Computed values

- Al5Au3 (space group Pmmm, no. 47): DFT (PBEsol) unit cell volume (8 atoms) 129.1 Å³, volume per atom 16.13 Å³
- ZnCdGe2As4 (space group I-4, no. 82): r2SCAN+rVV10 unit cell volume 377.3 Å³, number of atoms in the cell 16
- K2CdSnBr6 (space group R3): AM05 unit cell volume (hexagonal axes) 1049 Å³, number of atoms in the cell 30
- CdBiS2Br (space group C2/m): DFT (r2SCAN) unit cell volume 508.7 Å³, number of atoms in the cell 20
- CdHgSiTe4 (space group I-4, no. 82): DFT (r2SCAN) unit cell volume 464.0 Å³, number of formula units Z 2
- Pb2SO5 (space group C2/m, no. 12): MACE-MPA-0 (machine-learned potential) unit cell volume (32 atoms) 537.0 Å³
- Al2CO (space group R-3m, no. 166): hybrid DFT (HSE06) unit cell volume (hexagonal axes, 24 atoms) 236.6 Å³
- Cr5GeB2 (space group I4/mcm, no. 140): DFT (r2SCAN) unit cell volume 350.1 Å³, number of formula units Z 4